SrMgAsH (space group P4/nmm) by r2SCAN => mean Bader effective charge QB of Sr 1.50 e, mean Bader effective charge QB of Mg 1.58 e, mean Bader effective charge QB of As -2.32 e, mean Bader effective charge QB of H -0.76 e
intermetallic ZrCdAl2 (space group P4/mmm) by HSEsol+SOC => bulk modulus B0 109 GPa
W3MoSe8 (tungsten molybdenum selenide) (space group P-6m2), at 600 K by r²SCAN+rVV10 => median MFP of heat-carrying phonons 64 nm, median phonon group velocity (heat-carrying modes) 2.6 km s⁻¹, median phonon lifetime (heat-carrying modes) 22 ps
intermetallic Sr2MgRh4Sn3 (space group P-4m2) by r2SCAN => Rh–Sn nearest-neighbor distance 2.62 Å, Mg–Rh nearest-neighbor distance 2.66 Å, Sr–Sn nearest-neighbor distance 3.42 Å
SrUO4 (space group R-3m), at 300 K by r2SCAN => upper cut-off frequency enclosing 50% of the integrated spectral thermal conductivity κ(ω) 76 cm⁻¹, upper cut-off frequency enclosing 90% of the integrated spectral thermal conductivity κ(ω) 333 cm⁻¹
TiNb3Al4 (space group Pmn21) by r2SCAN (remark: metallic, and in good metals electrons carry most of the heat) => bulk modulus divided by modulus of rigidity 1.87, longitudinal acoustic velocity 6.75 km s⁻¹, transverse elastic wave velocity vt 3.77 km s⁻¹, average sound speed v_avg 4.20 km s⁻¹, Debye temperature θD 490 K, κ_min 1.2 W/(m K)
Na2MnPuSe4 (sodium manganese plutonium selenide) (space group P2/m) by r2SCAN => density of states at the Fermi level with spin-orbit coupling 0.25 per eV per atom
intermetallic TiNi2Cu2 (space group Immm) by r2SCAN => lightness (L*) 79, a* (CIELAB colour) -1, CIE b* -2, CIELAB chroma 2
Ra2MnUO6 (radium manganese uranium oxide) (space group Fm-3m) by r²SCAN+U => computed energy gap 1.30 eV
Ag3Cd3In (space group I4mm) by r2SCAN => magnetic moment 0.00 μB/atom
KLiTiF6 (potassium lithium titanium fluoride) (space group P312) by r2SCAN => mean Bader effective charge QB of K 0.93 e, mean Bader effective charge QB of Li 0.92 e, mean Bader effective charge QB of Ti 2.54 e, mean Bader effective charge QB of F -0.73 e
intermetallic Mg3NiPt2In3 (space group P-62m) by r2SCAN => product of resistivity and electron mean free path along the least favourable axis 15.4 ×10⁻¹⁶ Ω m²
MoSn2S6 (molybdenum tin sulfide) (space group R-3) by r²SCAN+rVV10 => min. optical phonon freq. at Γ (imag. as negative) -95.37 cm⁻¹
La3ScSi2 (space group Immm) by r2SCAN => zz component of the Sc electric-field-gradient tensor in its principal axis system 3.89 ×10²¹ V/m², electric field gradient asymmetry η at the scandium nucleus 0.72, magnitude of CQ(Sc) 20.7 MHz, highest-frequency Sc NQR line 4.19 MHz, zz component of the Si electric-field-gradient tensor in its principal axis system 1.63 ×10²¹ V/m², electric field gradient asymmetry η at the silicon nucleus 0.21
Pd3Pt3Ge2 (space group Pmmm) by r2SCAN => average volume per atom 15.0 Å³/atom
Pb5CdSe3S3 (space group P4/mmm) by PET-MAD-S 1.6 (machine-learned potential) (remark: without LO-TO splitting) => ω_max(Γ) 199 cm⁻¹
Ti2VO4 (space group Fdd2), start: r²SCAN+U by spin-polarised G0W0@r²SCAN+U (with PBEsol+U's spin-orbit coupling added) => spin splitting of the conduction band edge (G0W0 on r2SCAN+U with SOC) 0.50 eV, lowest unoccupied d level relative to the conduction band minimum from G₀W₀ on top of r²SCAN+U including spin-orbit coupling 0.00 eV
ZrIrSi (zirconium iridium silicide) (space group Pnma), (001) facet, Ir termination above Si by r2SCAN => workfunction 4.31 eV
AlInN2(010) [Pmc21] [wurtzite (10-10)]/SnNb2O6(100) [C2/c] interface by r²SCAN+rVV10 with HSE06 band edges => Ev(AlInN2) - Ev(SnNb2O6) -0.538 eV, Ec(AlInN2) - Ec(SnNb2O6) -0.504 eV
intermetallic TaNb3Mo (space group Cm) by r2SCAN => computed SOC-corrected band gap 0.00 eV
B-Ta2O5 (space group C2/c), Al on Ta's site by r²SCAN with HSE06 band edges (remark: further charges may be stable) => full width at half maximum of the emission band at room temperature for electron capture at charge -1 0.82 eV
Pb2PoS (space group R-3m), start: HSE06 by G0W0@HSE06 with spin-orbit coupling => G0W0 class margin 0.38 eV, E_inv (G0W0, negative for inverted bands) -0.40 eV, lasting inversion energy from one-shot GW -0.38 eV
TaTe4 (space group P4/ncc), at 600 K by r²SCAN+rVV10 => frequency at 50% cumulative lattice thermal conductivity for 100 nm grains 34 cm⁻¹, frequency at 90% cumulative lattice thermal conductivity for 100 nm grains 71 cm⁻¹
TlPb2InBr6 (thallium lead indium bromide) (space group R3) by r²SCAN+rVV10 => energy above the hull (EAH) 68 meV atom⁻¹, atomization energy per atom 2.93 eV atom⁻¹, ρ_calc 5.50 g/cm³, formation enthalpy with spin-orbit coupling -0.846 eV atom⁻¹
D019 Fe3Ge (space group P63/mmc), (10-11) surface, ending in 2 Fe over FeGe by r2SCAN => workfunction 4.08 eV
Pr3Si6N11 (space group P4bm) by r2SCAN (remark: signs depend on the cell's orientation) => ionic Pockels tensor component r13^ion -1.38 pm/V, ionic Pockels tensor component r33^ion -1.62 pm/V, ionic Pockels tensor component r51^ion -0.06 pm/V
UPt2In (space group Fm-3m) by LDA (remark: not the ground state) => formation energy per atom -0.46 eV atom⁻¹
Cs3LiPu2Cl9 (cesium lithium plutonium chloride) (space group P-3m1) by r²SCAN+U => magnetic moment 0.73 μB/atom
MgGaRhO4 (magnesium gallium rhodium oxide) (space group Imma), electrons as charge carriers by HSE06+SOC => maximum S²σ/τ at room temperature for abs(S) ≥ 100 μV/K 3.0 ×10¹⁰ W/(m K² s), maximum S²σ/τ at 600 K for abs(S) ≥ 100 μV/K 27 ×10¹⁰ W/(m K² s)
PrBi2O4I (space group P4/mmm) by r2SCAN => strongest IR peak position 251 cm⁻¹, intensity of the strongest infrared line 5506 km/mol, sum of infrared (IR) band intensities 8053 km/mol, highest polar LO phonon frequency 509 cm⁻¹
HgMoCl6 (mercury molybdenum chloride) (space group P-1) by r²SCAN+U+rVV10 => formation energy per atom -0.92 eV atom⁻¹
AlP(110) [F-43m]/CuInS2(110) [I-42d] interface by r²SCAN+rVV10 with HSE06 band edges => Ev(AlP) - Ev(CuInS2) -0.42 eV